First-principles data

Calculations on NdAlO3 (0001) [R-3c]/BaSiO3 (001) [P212121] with r²SCAN+rVV10 yield a work of separation (WoS) of 1.08 J m-2, a d_min (film–substrate) of 2.39 Å and an interface dipole of 0.78 eV.
With r²SCAN+rVV10, we obtain for Zn3Mo2O9 (101) [P21/m]/MgF2 (110) [P42/mnm] a work of separation (WoS) of 0.77 J m-2, a d_min (film–substrate) of 1.98 Å and an interface dipole of -0.36 eV.